Simulation summary

1. Ti$_6$Nb$_2$CN (Fm-3m, #225): PET-OMat-S (machine-learned potential) volume of the conventional unit cell (Z = 4) 596.8 Å³, volume per atom 14.92 Å³